Computed values

| Crystal | Space group | Functional | Result |
|---|---|---|---|
| rock-salt InN | Fm-3m | AM05 | unit-cell volume 100.8 Å³; number of atoms in the cell 8 |
| tetragonal HfInIrRh | I-4m2 | MACE-MPA-0 (machine-learned potential) | unit-cell volume 135.8 Å³; number of atoms in the cell 8 |
| Yb2Ni4AsP3 | Amm2 | GAM | unit-cell volume 277.5 Å³; number of atoms in the cell 20 |
| monoclinic ordered CaMgSi0.5Ge0.5 | Cm | PBEsol | unit-cell volume 1081 Å³; number of atoms in the cell 48 |
| orthorhombic As3CdCsZn3 | Pmm2 | r²SCAN+rVV10 | unit-cell volume 191.7 Å³; number of atoms in the cell 8 |
| orthorhombic ordered CdSn0.5Ge0.5As2 | Fmm2 | LDA | unit-cell volume 825.6 Å³; number of atoms in the cell 32 |
| PbHg2BeTe4 | R3m | SOGGA | unit-cell volume (hexagonal axes) 794.1 Å³; number of formula units Z 3 |
| orthorhombic Al3As2BPSb | Amm2 | PBE | unit-cell volume (Z = 2) 348.0 Å³; volume per atom 21.75 Å³ |
| yttrium hypocarbide electride | R-3m | PET-OMAD-S (machine-learned potential) | unit-cell volume (hexagonal axes) 200.1 Å³; number of formula units Z 3; volume per atom 22.24 Å³ |
| L11 PtCu | R-3m | LAK | unit-cell volume (hexagonal axes, Z = 3) 85.65 Å³; volume per atom 14.27 Å³ |
| rhombohedral ordered In0.4Ga0.6P0.2As0.8 | R3m | PBEsol | unit-cell volume (hexagonal axes) 729.7 Å³; number of atoms in the cell 30 |
| rhombohedral Ge5PbSn2 | R3m | HSE06 | unit-cell volume (hexagonal axes, 24 atoms) 674.7 Å³ |
| YAgCr3O8 | P3m1 | PBE+U | unit-cell volume (Z = 1) 160.4 Å³ |
| YMg5Pd | Cmcm | r2SCAN | unit-cell volume (28 atoms) 618.0 Å³ |
| monoclinic Bi2IInS4 | C2/m | PET-MAD-S 1.6 (machine-learned potential) | unit-cell volume 434.8 Å³; number of atoms in the cell 16 |
| SrMgMnF6 | P-31c | PBE+U | unit-cell volume (18 atoms) 270.0 Å³ |